Computed values

At the r2SCANh level, Rb2Ti6O13 (C2/m) shows a calculated band-gap energy of 4.07 eV.